Computed values

[r2SCAN meta-GGA] rhombohedral ordered Sr0.5Ca0.5O (space group R-3m, #166), (10-17) facet, outermost layer half a plane of Ca, subsurface O, from the bulk band edges: conduction band minimum below the vacuum level = -0.25 eV
[r2SCAN+rVV10] Sn3Se2S2 (space group C2/m): main component V_zz of the EFG tensor at Se = -24.8 ×10²¹ V/m², asymmetry parameter of the electric field gradient at Se = 0.63, main component V_zz of the EFG tensor at S = 4.72 ×10²¹ V/m², asymmetry parameter of the electric field gradient at S = 0.53, S NQCC (absolute value) = 7.92 MHz, frequency of the uppermost S NQR line = 4.14 MHz